## sillimanite (Al2SiO5)
r²SCAN results
average Al Bader charge: 2.59 e
average Si Bader charge: 3.33 e
average O Bader charge: -1.70 e

## Al7 Sr3 Zn2 in R-3m, no. 166
r²SCAN results
average Sr Bader charge: 1.24 e
average Zn Bader charge: -1.03 e
average Al Bader charge: -0.24 e

## Bi1 Cl8 K1 Pb2 in P2/m, no. 10
r²SCAN+rVV10 results
average K Bader charge: 0.86 e
average Pb Bader charge: 1.36 e
average Bi Bader charge: 1.78 e
average Cl Bader charge: -0.67 e

## Mg3 Ru1 Y1 in P2_1/m, no. 11
r²SCAN results
average Y Bader charge: 1.44 e
average Mg Bader charge: 0.80 e
average Ru Bader charge: -3.84 e